DFT results

AsCdPd5 (P4/mmm) by DFT-HSE06 => density of states within about 0.2 eV of the Fermi energy 0.256 states/eV per atom
AgPt4 (R-3m) by DFT-r2SCAN => orbital-resolved DOS at E_F for Pt 5d (eV⁻¹ per Pt atom) 1.44, orbital-resolved DOS at E_F for Ag 4d (eV⁻¹ per Ag atom) 0.11
AuBa2P2 (C2/m) by r²SCAN+rVV10 => bandgap calculated with spin–orbit coupling (SOC) 0.06 eV
Hf4MnPd (P4/mmm) by DFT-r2SCAN => hafnium 5d occupation number per atom 3.1, centroid of the occupied Hf 5d PDOS (E_F = 0) -1.75 eV, manganese 3d occupation number per atom 5.5, centroid of the occupied Mn 3d PDOS (E_F = 0) -2.90 eV, palladium 4d occupation number per atom 9.2, centroid of the occupied Pd 4d PDOS (E_F = 0) -3.93 eV